formula & space group & functional & result \\
\hline
BaGeMoO$_5$ & #15 & r2SCAN+U & electrons per atom (filled shells, Ba 5p) 5.9; band centre from the valence band top (filled shells, Ba 5p) -11.85 eV; electrons per atom (filled shells, Ge 4s) 0.5; band centre from the valence band top (filled shells, Ge 4s) -8.73 eV; electrons per atom (filled shells, Ge 4p) 1.0; band centre from the valence band top (filled shells, Ge 4p) -5.70 eV \\
Mg13Pt2 & P-1 & r²SCAN & electrons per atom (filled shells, Pt 5d) 9.5; band centre from the Fermi level (filled shells, Pt 5d) -3.59 eV \\
AlHf$_3$B$_4$ & #47 & r²SCAN & electrons per atom (filled shells, Hf 5d) 3.1; band centre from the Fermi level (filled shells, Hf 5d) -3.60 eV; electrons per atom (filled shells, Al 3p) 2.1; band centre from the Fermi level (filled shells, Al 3p) -3.90 eV; electrons per atom (filled shells, B 2p) 2.5; band centre from the Fermi level (filled shells, B 2p) -4.85 eV \\
CuLuCaSeS$_2$ & #63 & r²SCAN & electrons per atom (filled shells, Lu 5d) 2.0; electrons per atom (filled shells, Lu 4f) 14; band centre from the valence band top (filled shells, Lu 4f) -4.77 eV; electrons per atom (filled shells, Cu 3d) 9.7; band centre from the valence band top (filled shells, Cu 3d) -2.13 eV; electrons per atom (filled shells, Se 4p) 5.0 \\
URbOS$_2$ & #11 & r2SCAN+rVV10 & electrons per atom (filled shells, Rb 4p) 6.0; band centre from the valence band top (filled shells, Rb 4p) -10.16 eV; electrons per atom (filled shells, U 6d) 2.0; band centre from the valence band top (filled shells, U 6d) -3.40 eV; electrons per atom (filled shells, U 5f) 2.7; band centre from the valence band top (filled shells, U 5f) -1.44 eV \\
CuPd$_4$Sr$_2$P$_3$ & #115 & r²SCAN & electrons per atom (filled shells, Pd 4d) 9.3; band centre from the Fermi level (filled shells, Pd 4d) -3.57 eV; electrons per atom (filled shells, Cu 3d) 9.8; band centre from the Fermi level (filled shells, Cu 3d) -2.55 eV; electrons per atom (filled shells, P 3p) 4.0; band centre from the Fermi level (filled shells, P 3p) -3.76 eV \\
Sn$_2$Ga$_2$Ag & #127 & r²SCAN & electrons per atom (filled shells, Sn 5s) 1.6; band centre from the Fermi level (filled shells, Sn 5s) -6.41 eV; electrons per atom (filled shells, Sn 5p) 2.2; band centre from the Fermi level (filled shells, Sn 5p) -3.42 eV \\
Ti$_4$GeC$_2$As & #187 & r²SCAN & electrons per atom (filled shells, C 2p) 3.4; band centre from the Fermi level (filled shells, C 2p) -3.51 eV; electrons per atom (filled shells, As 4s) 1.6; band centre from the Fermi level (filled shells, As 4s) -11.37 eV; electrons per atom (filled shells, As 4p) 3.7; band centre from the Fermi level (filled shells, As 4p) -3.54 eV \\